Q: What does r2SCAN + SOC give for Mo2YSbO9 (C2/c, #15)?
A: The SOC-induced valence-band spin splitting is 0.00 meV, the linear-in-k valence-band spin-splitting parameter is 0.00 eV Å, the spin-splitting energy ΔE (CB) is 0.00 meV and the coefficient α of the linear-in-k spin splitting in the conduction band is 0.00 eV Å.

Task: estimate the r²SCAN result for RhFeTi2 (Fm-3m, #225).
Answer: total magnetic moment per atom 0.21 Bohr magnetons per atom

Task: estimate the HSE result for MoFr3F8 (I-42m, #121).
Answer: largest unsigned sphere-projected magnetic moment among molybdenum sites 0.60 Bohr magnetons

Q: What does PET-MAD-S 1.6+D3(BJ) (machine-learned potential) give for C14H4Br6N4 (P-1)?
A: The VRH shear modulus G is 6.91 GPa, the aggregate Young's modulus Y (VRH) is 17.35 GPa and the Poisson's ratio from the Hill-averaged bulk and shear moduli is 0.255.

Q: What does r2SCAN+rVV10 give for CsSbS2 (P2_1/c, #14)?
A: The average second-order on-site IFC of Cs atoms is 27 N/m, the average second-order on-site IFC of Sb atoms is 156 N/m and the average second-order on-site IFC of S atoms is 91 N/m.

Task: estimate the r2SCAN+rVV10 result for the Pm-3m MgAg(110)/Fm-3m PbF2(110) interface (remark: this method failed a lab check: work of separation).
Answer: W_sep 0.785 J/m^2

Q: What does r²SCAN give for BaAu10In (Pmmm)?
A: The Fermi-level density of states is 0.35 per eV per atom.

Task: estimate the r²SCAN result for RhNaCl6 (R-3, #148).
Answer: formation enthalpy -0.84 eV atom⁻¹